Simulation summary

r2SCAN+D3(BJ) run on Al4Ga4S4SeTe3 (space group P3m1) finished: unit cell volume = 404.8 Å³, number of atoms in the cell = 16